ICl₅ in Pm; r2SCAN+rVV10; average interband ε₂ between 800 and 2500 nm: 5.1
Sc₂ZrRh₅Si₂ in P4/mbm; DFT-r2SCAN; average interband ε₂ between 800 and 2500 nm: 29
HoAu₄ in I4/m; DFT-r2SCAN; average interband ε₂ between 800 and 2500 nm: 26
V₄Mo₃Cr₂ in C2/m; DFT-r2SCAN; average interband ε₂ between 800 and 2500 nm: 50
Zr₃Pt₃ZnIn₂ in Amm2; DFT-r2SCAN; average interband ε₂ between 800 and 2500 nm: 23
CaY2Pt3 in P4/mmm; DFT-r2SCAN; average interband ε₂ between 800 and 2500 nm: 12
Hf2GaN in P63/mmc; DFT-r2SCAN; average interband ε₂ between 800 and 2500 nm: 25
V₂C in Pnma; DFT-r2SCAN; average interband ε₂ between 800 and 2500 nm: 46
Zr3In7 in C2/m; DFT-r2SCAN; average interband ε₂ between 800 and 2500 nm: 35